Calculated properties

| Formula | Space group | Case | Method | Remark | ΔE_f [eV] |
|---|---|---|---|---|---|
| Cs3CoH6 | #225 | neutral V_Cs (6-fold site), pure-element reservoirs, 30-atom supercell | MACE-MPA-0 (machine-learned potential) | - | -0.01 |
| Mg4PdAg2Sn | #166 | neutral V_Mg (14-fold site), pure-element reservoirs, 32-atom supercell | PET-MAD-S 1.6 (machine-learned potential) | - | 1.13 |
| kagome Fe3Sn2 | - | neutral V_Sn, Wyckoff 6c, x = 0, y = 0, z = 0.33, tin-rich | r2SCAN | - | 1.98 |
| wurtzite CoO | P63mc | neutral O vacancy, O-rich | r2SCAN+U | - | 4.48 |
| Pt4SSe2Te5 | #156 | neutral V_Se (site 2 of 2), pure-element reservoirs, 36-atom supercell | r2SCAN+rVV10 | - | 1.94 |
| ZrNb2Fe9 | #166 | neutral N_i, pure-element reservoirs, 36-atom supercell | PBEsol | - | -0.25 |
| Sn2Si2Ge3 | #1 | neutral V_Ge (site 5 of 6), pure-element reservoirs, 42-atom supercell | r2SCAN | doubtful: it includes the strain energy of another functional's geometry | 2.81 |
| AlSeO4F | P-1 | neutral O interstitial, 28-atom cell, from the pure elements | HSE06 | - | 2.73 |
| CoPd9Cu2 | #123 | neutral Pd_Cu, pure-element reservoirs, 48-atom supercell | r2SCAN | not the ground state; doubtful: the cells may be in different spin or electronic states, so their differences needn't come from the stated change | -0.09 |
| TaNi9Sb2 | #123 | neutral V_Ni (site 3 of 4), pure-element reservoirs, 48-atom supercell | PBEsol | - | 0.54 |
| delafossite AgAlO2 | R-3m | neutral Al vacancy, Al-rich | r2SCAN | - | 11.64 |
| La5Ge2Sb | #69 | neutral Ge_i, pure-element reservoirs, 32-atom supercell | SOGGA | doubtful: it includes the strain energy of another functional's geometry | -0.70 |
| AlBAs2 | #1 | neutral V_As (site 1 of 6), pure-element reservoirs, 24-atom supercell | LDA | doubtful: it includes the strain energy of another functional's geometry | 2.96 |
| V6WGe | #200 | neutral Ge_V, pure-element reservoirs, 32-atom supercell | HSE06 | doubtful: it includes the strain energy of another functional's geometry | 0.43 |
| La3Pt2 | #148 | neutral V_La (5-fold site), La-rich limit, 30-atom supercell | PBEsol | doubtful: a label or description may not fit the structure that was computed | 0.99 |
| NbCo4Al5 | #123 | neutral V_Nb, pure-element reservoirs, 40-atom supercell | PET-OMat-S (machine-learned potential) | - | 1.97 |
| Hf3NbAl8 | #160 | neutral V_Hf (next to 12 Al and 4 Hf), pure-element reservoirs, 48-atom supercell | HSE06 | doubtful: it includes the strain energy of another functional's geometry | 3.05 |
| TiVCrMn | #216 | neutral v_Ti, pure-element reservoirs, 32-atom supercell | MS-PBEl | doubtful: it includes the strain energy of another functional's geometry | 3.66 |
| SrMg4Ge3 | P4/mmm | neutral Mg vacancy, 32-atom cell, from the pure elements | vdW-DF-cx | doubtful: it includes the strain energy of another functional's geometry | 1.06 |
| InAl6P4As3 | #160 | neutral In_Al (site 3 of 6), pure-element reservoirs, 42-atom supercell | HSE06 | - | 0.66 |
| Bi2Sb2S3 | #166 | neutral S_Sb, pure-element reservoirs, 28-atom supercell | PET-OMat-S+D3(BJ) (machine-learned potential) | - | -0.31 |
| RbGeSbBr6 | #149 | neutral F_i, pure-element reservoirs, 27-atom supercell | LDA | doubtful: it includes the strain energy of another functional's geometry | -0.43 |
| PdAu2In | I-4m2 | neutral Au vacancy (site 2 of 2), 32-atom cell, from the pure elements | optB88-vdW | doubtful: it includes the strain energy of another functional's geometry | 0.11 |
| HgZnTe2 | P1 | neutral Hg vacancy (site 2 of 3), 24-atom cell, from the pure elements | PET-MAD-S 1.6 (machine-learned potential) | - | 1.46 |